First-principles data

potassium magnesium chloride (space group P4/mbm), hole transport / HSE06 with spin–orbit coupling / S (600 K, doping 1e+18 cm⁻³) 750 uV/K / S (600 K, doping 1e+19 cm⁻³) 551 uV/K / S (600 K, doping 1e+20 cm⁻³) 354 uV/K / S (600 K, doping 1e+21 cm⁻³) 166 uV/K
CuIn₀.₃₅Al₀.₆₅Te₂ (space group I-42d), disordered solid solution / HSE06 / gap from the valence-band maximum to the conduction-band edge at zone-boundary k = (0.5, 0.5, 0) 1.96 eV / band gap from the valence band maximum to the conduction band edge near k = (0.06, 0, 1) 2.06 eV
CaMg₃C₄O₁₂ (space group R32), vacancy on the O sublattice, Wyckoff position 18f (0.01, 0.21, 0.18) / HSE06 / (2+/0) transition level above the valence band 2.71 eV / (2+/0) transition level below the conduction band 4.33 eV / (0/-) acceptor level above the valence band 5.95 eV / (0/-) acceptor level below the conduction band 1.08 eV / (-/2-) double acceptor level above the valence band 6.69 eV / (-/2-) double acceptor level below the conduction band 0.35 eV
CrMgB₄ (space group P6/mmm) / r2SCAN with spin–orbit coupling / anisotropy constant K 0.20 MJ/m³ / magnetic anisotropy energy (MAE) 0.067 meV per magnetic atom
Zn₂Ag₂La₃Si₄ (space group Immm) / r²SCAN / enthalpy of formation -0.59 eV/atom
melt-quenched amorphous Fe₀.₅₃Ni₀.₃₃Nb₀.₁₄ / r²SCAN (remark: a learned potential made the glass) / mass per unit volume 8.280 g/cc / mean coordination number (MCN) 12.61 / average bond length 2.616 Å / formation energy per atom 0.060 eV/atom
perovskite VMnO₃ / r2SCAN+U / θ_CW -78 K [experimental value: Curie-Weiss temperature -250 K (VMnO3 II, orthorhombic distorted perovskite, Curie-Weiss fit above 100 K)]
4H-silicon carbide, B–P defect pair (B_C–P_C) / HSE06 / pairing energy for B_C⁰ + P_C⁺ → (B_C-P_C)⁺ (> 0 is attractive) 0.31 eV / pairing energy for B_C⁻ + P_C⁺ → (B_C-P_C)⁰ (> 0 is attractive) 0.49 eV
Al₄Ni₃Ti(100) (space group I4/mmm), 3.9 Å thick film / GGA-PBEsol / electron work function 4.26 eV
magnesium(10-11) [P6₃/mmc] on Ti₃Ge(110) [I-4] / r2SCAN+rVV10 / work of separation per unit area 1.85 J m-2 / shortest film–substrate distance 2.61 Å / contact potential difference Φ(Mg) − Φ(Ti₃Ge) 0.154 eV
BaTeF₆ (space group Fdd2) / r²SCAN / electronic part of the relative permittivity (ε_el) 2.44 / lattice contribution to the static dielectric constant 5.42 / refraction index 1.56 / linear birefringence 0.024 / sub-bandgap reflectance 0.048 / α_el 9.99 Å³ per formula unit
Ba3Ga2Ge3 (space group Cmcm) / r²SCAN / ρλ along the worst axis 124 ×10⁻¹⁶ Ω m²
Ga₄SbAs₃ (space group P-43m), hole transport / HSE06 with spin–orbit coupling / S (600 K, doping 1e+18 cm⁻³) 517 uV/K / S (600 K, doping 1e+19 cm⁻³) 322 uV/K / S (600 K, doping 1e+20 cm⁻³) 152 uV/K / S (600 K, doping 1e+21 cm⁻³) 60 uV/K
Mg5Ga2Bi (space group I4/mcm) / r²SCAN / Ga–Ga nearest-neighbor distance 2.60 Å / nearest-neighbour bond length d(Mg–Ga) 2.76 Å / nearest-neighbour bond length d(Mg–Bi) 3.12 Å
LuRb₃Br₆ (space group R-3) / LDA / cell volume per atom 36.3 Å3/atom
BiCdBaK₂Sb (space group Pmc2₁) / r2SCAN+rVV10 shifted to the HSE06 gap / calculated E_onset − E_g 0.10 eV / E_onset (direct absorption, α = 10/μm) 1.62 eV / α at 589 nm (direct transitions only) 31 per μm / ideal solar cell efficiency η (thickness L = 0.5 μm, direct absorption) 10.8 %
Cd₄MgS₅ (space group I-4) / r2SCAN+rVV10 / bulk modulus divided by modulus of rigidity 3.70 / longitudinal speed of sound 4.44 km s⁻¹ / speed of sound (transverse waves) 1.98 km s⁻¹ / average speed of sound 2.24 km s⁻¹ / Debye temperature 229 K / amorphous limit of the lattice thermal conductivity 0.55 W m⁻¹ K⁻¹
In₆SrBa (space group Pmm2) / r²SCAN / 5d-projected local density of states at the Fermi level per eV per barium atom 0.41 / 4d-projected local density of states at the Fermi level per eV per strontium atom 0.32 / 5s-projected local density of states at the Fermi level per eV per indium atom 0.067 / 5p-projected local density of states at the Fermi level per eV per indium atom 0.28
titanium nitride (001) in contact with alumina(0001) (corundum type) / r2SCAN+rVV10 with HSE06 band edges / Schottky barrier Φ_n 3.03 eV
BaMg4Ga2Si (space group P4/mmm) / HSE12 (remark: without LO-TO splitting) / maximum zone-center phonon frequency (no LO-TO splitting) 287 cm⁻¹
Al₅Pd₂Ba (space group Immm) / r²SCAN / single-crystal elastic constant C11 145 GPa / single-crystal elastic constant C12 53.9 GPa / single-crystal elastic constant C13 30.5 GPa / single-crystal elastic constant C22 153 GPa / single-crystal elastic constant C23 46.4 GPa / single-crystal elastic constant C33 108 GPa
α-molybdenum diboride / PET-OMat-S (machine-learned potential) / Voigt–Reuss–Hill shear modulus 154.9 GPa / E_VRH 392.6 GPa / elastic tensor component C11 572.4 GPa / elastic tensor component C12 108.9 GPa / elastic tensor component C13 214.9 GPa / elastic tensor component C33 336.8 GPa [experimental value: MoB2 (phase not stated): Young's modulus 569 GPa]
Mg₂Sr₃Ba (space group P4mm) / r²SCAN / principal EFG component V_zz at the Ba site -3.00 ×10²¹ V/m² / η_Q(Ba) 0.00 / Ba NQCC (absolute value) 17.1 MHz / highest zero-field quadrupole resonance frequency of the Ba nuclei 8.57 MHz
TiTb₂O₅ (space group Pnma) / r²SCAN / K_0 150 GPa
Zn₃Cd₃SSe₅ (space group P3m1), neutral vacancy on the Se sublattice (site 2 of 5), 36-atom simulation cell, with respect to the elemental phases / MACE-MPA-0 (machine-learned potential) / defect formation enthalpy ΔH_f 2.99 eV
germanium ditelluride (space group I-42d) / r2SCAN with spin–orbit coupling (remark: The undoped crystal's own electrons and holes change the coefficient by 10 μV/K or more up to 10¹⁹ per cm³ at 600 K and up to 10²⁰ at 900 K, and the second set's often at heavier doping and lower temperature too. Those values, of which some even have their sign reversed, hang on the gap, and on giving electrons and holes the same relaxation time. r2SCAN usually makes a gap too narrow. HSE06 gives these bands a gap of 0.61 eV) / a-axis electrical conductivity per relaxation time σ/τ of the undoped material at 300 K 0.0093 ×10¹⁸ per Ω m s / a-axis electrical conductivity per relaxation time σ/τ of the undoped material at 600 K 0.30 ×10¹⁸ per Ω m s / a-axis electrical conductivity per relaxation time σ/τ of the undoped material at 900 K 1.3 ×10¹⁸ per Ω m s / intrinsic c-axis conductivity per unit relaxation time (σ_c/τ) at T = 300 K 0.013 ×10¹⁸ per Ω m s / intrinsic c-axis conductivity per unit relaxation time (σ_c/τ) at T = 600 K 0.35 ×10¹⁸ per Ω m s / intrinsic c-axis conductivity per unit relaxation time (σ_c/τ) at T = 900 K 1.4 ×10¹⁸ per Ω m s
Sc8P3S4 (space group C2/m) / r²SCAN / single-crystal elastic constant C11 224 GPa / single-crystal elastic constant C12 34.7 GPa / single-crystal elastic constant C13 35.0 GPa / single-crystal elastic constant C22 220 GPa / single-crystal elastic constant C23 35.2 GPa / single-crystal elastic constant C33 219 GPa
C2/m CuAl(001) on P4mm BaTiO3(100) / r2SCAN+rVV10 with HSE06 band edges (remark: this method failed a lab check: a barrier's change between two metals on one substrate) / Schottky barrier Φ_n 0.14 eV / Schottky barrier Φ_p 3.15 eV
CsLiCdP2O7 (space group Pmc21), (110) surface, ending in 2 Cs over O, from the bulk band edges / r²SCAN / surface electron affinity 1.61 eV
InCuLa (space group P-62m) / r²SCAN / cell volume per atom 23.5 Å3/atom
MgSrSb₂ (space group Pnma), 121Sb Mössbauer spectrum / r2SCAN+rVV10 / ⟨δ⟩ relative to InSb 0.00 mm/s
CuZr₄Ge (space group P4/mcc) / r²SCAN / principal EFG component V_zz at the Zr site 6.80 ×10²¹ V/m² / η_Q(Zr) 0.09 / Zr NQCC (absolute value) 28.9 MHz / highest zero-field quadrupole resonance frequency of the Zr nuclei 8.66 MHz / principal EFG component V_zz at the Cu site 3.22 ×10²¹ V/m² / η_Q(Cu) 0.00